Formula, Space group, Method, Width of hyperbolic range [eV], Mean interband ε2 from 800 to 2500 nm
orthorhombic Hf5Mg3, Pmm2, r²SCAN, 0.00, 47
orthorhombic AlCu4Lu, Cmmm, r²SCAN, 0.00, 30
tetragonal In3AgLa, I4mm, r²SCAN, 0.00, 41
tetragonal Al2Ni9Cr, P4/mmm, r²SCAN, 0.00, 59
orthorhombic ZnIrNi2, Pmm2, r²SCAN, 0.00, 54
monoclinic RhMg, C2/m, r²SCAN, 0.00, 30
tetragonal Pt2YGeSi, P4/nmm, r²SCAN, 0.00, 30
hexagonal Ti5Zr, P-62m, r²SCAN, 0.00, 44
tetragonal PtRu2Y3, P4/mmm, r²SCAN, 0.00, 35
hexagonal Pt6SrNaB2, P6/mmm, r²SCAN, 0.00, 30
tetragonal PtVNb2, P42/mmc, r²SCAN, 0.00, 68
tetragonal Fe2ScB2, I4/mmm, r²SCAN, 0.00, 34
monoclinic Au5Sr4Ge2, P2/m, r²SCAN, 0.45, 29
tetragonal Ga3PdSr, I4mm, r²SCAN, 0.00, 36
orthorhombic AlMg2Ca, Cmcm, r²SCAN, 0.00, 33
orthorhombic Al3Ag5, Fmm2, r²SCAN, 0.00, 40
rhombohedral YLaTe2, R-3m, r2SCAN+rVV10, 0.00, 3.1
tetragonal ZnNbTa2, P4/mmm, r²SCAN, 0.00, 36
tetragonal NbLi4O4, I4/m, r²SCAN, 3.04, 0.00